| crystal | space group | theory | result |
|---|---|---|---|
| HoCoSn intermetallic | Pnma | r2SCAN | cell volume 247.4 Å³; number of formula units Z 4; volume per atom 20.62 Å³ |
| Ti3Ni12Zn | P4/mmm | r2SCAN | unit cell volume (Z = 1) 180.5 Å³ |
| Fe4S5 (iron sulfide) | Cmcm | PBEsol | unit-cell volume (Z = 4) 466.0 Å³ |
| WC-type VN | P-6m2 | SevenNet-0 (machine-learned potential) | cell volume V (2 atoms) 17.26 Å³ |
| Co3TlAl2 intermetallic | P4/mmm | HSE12 | unit-cell volume 75.26 Å³; number of atoms in the cell 6 |
| Zr2InS3 | P-3m1 | LDA | volume of the unit cell (6 atoms) 120.1 Å³; volume per atom 20.02 Å³ |
| Cu2V2O7 (copper vanadium oxide) | P-1 | r2SCAN+U | volume of the conventional unit cell 268.4 Å³; number of formula units Z 2 |
| Rb2PdH6 | Fm-3m | PBEsol | unit cell volume 603.6 Å³; number of atoms in the cell 36 |
| Ru4RhCo3 | Pmm2 | SevenNet-l3i5 (machine-learned potential) | unit-cell volume 103.5 Å³; number of formula units Z 1 |
| W3TaSe8 (tungsten tantalum selenide) | P-6m2 | rev-vdW-DF2 | unit cell volume 251.5 Å³; number of atoms in the cell 12; volume per atom 20.96 Å³ |
| Cd3HgS3Se | Pm | SevenNet-l3i5 (machine-learned potential) | unit cell volume 218.8 Å³; number of formula units Z 1 |
| CaYPo2 | R-3m | PBEsol | volume of the conventional unit cell (hexagonal axes, 12 atoms) 380.0 Å³ |
| Sn5SSe4 | C2/m | PET-MAD-S 1.6 (machine-learned potential) | cell volume V 537.3 Å³; number of formula units Z 2 |
| La4N2Se3 | C2/c | r2SCAN | volume of the conventional unit cell 920.9 Å³; number of formula units Z 4 |
| LaNiGa2 intermetallic | R-3m | r2SCAN | conventional cell volume (hexagonal axes, 12 atoms) 240.1 Å³ |
| La3ZnO (lanthanum zinc oxide) | Pm-3m | r2SCAN+rVV10 | unit cell volume 124.6 Å³; number of atoms in the cell 5 |